crystal, space group, system, lab value, method, remark, result
YAsTe, Pnma, +4.5% shear strain between [001] and [100], -, TASK, "doubtful: the cells may differ in a second way, such as a distortion that only some of them made, so their differences needn't come from the stated change", R at 589 nm 38.39 %; real part of the complex refractive index at 589 nm 3.899; extinction coefficient k at 589 nm 1.146; real part of the complex refractive index at 193 nm 1.626; extinction coefficient k at 193 nm 2.273
Pd2Co3Fe5, C2/m, -, -, DFT-r2SCAN, -, DOS within ~0.4 eV of E_F 0.544 states/eV per atom; spin polarization P close to the Fermi level -54.88 %; highest spin magnetic moment among all atomic sites 3.103 Bohr magnetons
Ca2BN2F, Pnma, -, "density 2.745 g/cm³ (orthorhombic, from X-ray cell)", DFT-r2SCAN, -, modulus of elasticity in shear 31.3 GPa; E 83.6 GPa; lateral contraction ratio ν 0.33; density 2.76 g/cm3; bulk modulus B 84.2 GPa; universal anisotropy 1.2
Ca2ZnMoO6, R3, -, -, DFT-r2SCAN, -, formation energy from the elements -2.57 eV per atom
InSc2YN4, P4/mmm, -, -, DFT-PBEsol, -, effective mass of electrons 0.09 m_0
BaSrMnSe3, Pnma, -, -, r²SCAN+rVV10 shifted to the HSE06 gap, -, zero-frequency electronic refractive index 2.34; high-frequency dielectric constant 5.48; real part of the complex refractive index at 589 nm 2.49; double refraction at long wavelengths 0.040; optical birefringence at 589 nm 0.054; direct optical absorption onset E_onset at 1 μm⁻¹ 3.04 eV
Rh3Sc2Y, P4/mmm, "Ir dopant on a Rh site (13-fold site), site fraction 1/12", -, DFT (LDA), doubtful: it includes the strain energy of another functional's geometry, substitution energy E_sub -0.04 eV
PtZr6Cl15, Im-3m, -, -, r²SCAN+rVV10, -, formation energy from the elements -2.03 eV per atom
TaAg3O4, C2/c, -, -, r²SCAN with spin–orbit coupling, -, VB spin splitting 0.00 meV; valence-band spin-splitting strength α_v 0.00 eV Å; spin-splitting energy ΔE (CB) 0.00 meV; spin-splitting coefficient α_CB 0.00 eV Å
C16H12N4O4Zn, C2/c, -, -, r²SCAN+rVV10, -, stiffness matrix element C46 1.8 GPa
Pt2Co2Zr7, Imm2, -, -, DFT-r2SCAN, -, unscreened Drude plasma energy 2.40 eV; smallest eigenvalue of the unscreened plasma frequency tensor 1.52 eV; energy of the lowest-lying plasmon 14.71 eV; localised surface plasmon Q factor (−ε_1/ε_2) for 633 nm light 0.13; solar-weighted absorptance of an optically thick sample 39 %; daylight transmission at 10 nm thickness 22 %
Pb3SnS4, C2/c, "-1.5% uniaxial strain along [001], other dimensions held", -, N12, -, calculated VBM–CBM gap 0.15 eV
PuMgO4, P2_1/c, -, -, DFT-r2SCAN, -, magnetization 0.30 T
CaHAsO4·H2O, Pbcn, "H vacancy, site 8d at 0.19 0.24 0.31, in the growth that favours it most", -, r²SCAN+rVV10 with HSE06 band edges, -, defect formation energy at the valence band maximum (q = +1) 0.44 eV; defect formation energy at the valence band maximum (q = 0) 2.04 eV; defect formation energy at the valence band maximum (q = -1) 4.12 eV
MgCoRuGe, F-43m, -, -, DFT-r2SCAN, -, minimum Co–Ge interatomic distance 2.57 Å; minimum Mg–Co interatomic distance 2.57 Å; minimum Mg–Ru interatomic distance 2.57 Å
ZrC(100)/1L-InSe, -, -, -, r²SCAN+rVV10 with HSE06 band edges, "this method failed a lab check: a barrier's change between two contacts, against spectra", electron injection barrier 0.087 eV; hole injection barrier 2.325 eV
MgPb4SSe4, R3m, -, -, DFT-r2SCAN, -, average volume per atom 34.9 Å3/atom
InSb3Se6 (010) surface, P2_1/m, slab thickness = 4.1 Å, -, DFT-PBEsol, -, mean distance to the closest neighbouring atom 2.557 Å; geometric slab thickness excluding atomic radii 3.295 Å; minimum interatomic distance 2.437 Å
Np2RbCl7, Cmmm, -, -, r²SCAN+rVV10, -, N_V (300 K) 5e+20 cm^-3; energy separation to the next valence band of the same spin 0.01 eV; absolute energy difference between the majority- and minority-spin VBMs 2.21 eV
ZnThAsN, R-3m, -, -, DD-r²SCANH with spin-orbit coupling, -, DD-r2SCANH minimum direct gap minus fundamental gap 0.13 eV
ZnS, P3m1, -, ZnS (phase not stated): hole mass 0.58 m_e, DFT-r2SCAN, -, m_e* (DOS) 0.20 m_0; CB effective density of states at 300 K 2.3e+18 cm^-3; spacing of the two lowest CBs 0.01 eV; hole effective mass m_h* 1.4 m_0; hole density-of-states effective mass 1.9 m_0; N_V (300 K) 6.7e+19 cm^-3
Ag4HgCl7, P-1, -, -, r²SCAN+rVV10, -, N(E_F) with SOC 0.37 per eV per atom
Ba2MnO4, I4/mmm, at 600 K, -, r²SCAN+U, -, phonon frequency below which 50% of the heat is carried for a grain size of 100 nm 83 cm-1; phonon frequency below which 90% of the heat is carried for a grain size of 100 nm 341 cm-1
NiCu3Cl8, C2/m, -, -, r²SCAN+U+rVV10, -, E_hull 16 meV/atom; density 3.60 g/cm3